Simulation summary

According to PBEsol, PtAu3Pd2Cu6 in I4mm has a volume of the unit cell of 326.8 Å³ and a number of atoms in the cell of 24. According to MACE-MPA-0 (machine-learned potential), CuPt-ordered Ga2PAs in R3m has a volume of the unit cell (hexagonal axes, 12 atoms) of 266.5 Å³. At the PBE level, Ba2BiInSe5 in Cmc21 shows a volume of the unit cell of 1134 Å³ and a number of formula units Z of 4. At the MACE-MPA-0 (machine-learned potential) level, HfCoNiSi2 in I-4m2 shows a volume of the unit cell of 135.6 Å³, a number of formula units Z of 2 and a volume per atom of 13.56 Å³. According to PET-OMAD-S (machine-learned potential), Li3Cu3NAs in Pmmm has a volume of the unit cell (8 atoms) of 156.5 Å³. According to HSE06, zircon (ZrSiO4) has a volume of the unit cell of 261.4 Å³ and a number of formula units Z of 4. According to HSE06, InAl3P2Bi2 in Amm2 has a volume of the unit cell of 431.4 Å³ and a number of formula units Z of 2. According to r2SCAN, Y11Mg9Ni4 in Cmmm has a volume of the unit cell (48 atoms) of 1176 Å³ and a volume per atom of 24.49 Å³.